Simulation summary

r2SCAN predicts that orthorhombic BaPt3Ga5 [Cmcm, #63] has a hyperbolic bandwidth of 0.00 eV and a mean ε2 over 800–2500 nm (interband only, no Drude term) of 38.

r2SCAN gives trigonal ScZrPt2Zn2 [P-3m1, #164] a reflectivity for light of wavelength 450 nm of 51 %, a reflectivity for light of wavelength 550 nm of 44 %, a reflectivity for light of wavelength 633 nm of 48 % and a reflectivity for light of wavelength 650 nm of 50 %.

r2SCAN+rVV10 gives P-3m1 PtSe2(0001) on F-43m SiGe(110) a shortest distance across the interface of 2.40 angstrom and an interfacial dipole of 0.15 eV.

a hydrogen-like model (on r2SCAN+rVV10's band mass) gives Se on Cl's site in Cs2Sn2ICl5 [Amm2] (remark: a hydrogen-like estimate) a defect acceptor level above the valence band edge of 0.00 eV and a trap depth of the deepest defect level, relative to the nearest band edge of 0.00 eV.

r2SCAN+U+rVV10 predicts that ilesite (MnSO4·4H2O) has a hole effective mass mh* at 16° from the (001) normal of 8.7 m₀ and a hole eff. mass (16° from a) of 12 m₀.

r2SCAN predicts that LaHfGe3 [P63/mmc] has an average Bader charge of La of 1.58 e, an average Bader charge of Hf of 1.29 e and an average Bader charge of Ge of -0.96 e.

r2SCAN+rVV10 predicts that orthorhombic AsHS2 [Pna21, #33] has an electron effective mass of 1.40 m₀.

optB86b-vdW predicts that tetragonal Ag2WSe4 [I-42m, #121] has a computed Eg^dir of 1.319 eV.

r2SCAN gives tetragonal CuGa2AsSe2 [I-4m2, #119] (at 300 K) a wavenumber below which vibrational modes carry 50% of the heat current of 38 cm⁻¹ and a wavenumber below which vibrational modes carry 90% of the heat current of 93 cm⁻¹.

r2SCAN+rVV10 predicts that rhombohedral K2Np3SnS8 [R3m, #160] has an electron DOS effective mass of 12 m₀, an electron effective density of states (Nc) at 300 K of 1e+21 cm⁻³, an E(next same-spin CB) − E(lowest CB) of 0.03 eV, an effective mass of a hole (m*h) of 7.1 m₀, a hole density-of-states effective mass of 5.1 m₀ and an effective valence band density of states (300 K) of 2.9e+20 cm⁻³.

r2SCAN+rVV10 gives orthorhombic CsSmMnSe3 [Cmcm, #63] a μ_net without 4f moments of 0.00 μB per formula unit.

r2SCAN shifted to the HSE06 gap predicts that orthorhombic Na2MgTeS4 [Imma, #74] has a long-wavelength limit of the optical refractive index n∞ of 2.91, a high-frequency relative permittivity of 8.46, an index of refraction at 589 nm of 3.48, a long-wavelength birefringence of 0.263, a birefringence at 589 nm of 0.665 and an optical absorption edge at 1 μm⁻¹ (direct transitions only) of 1.74 eV.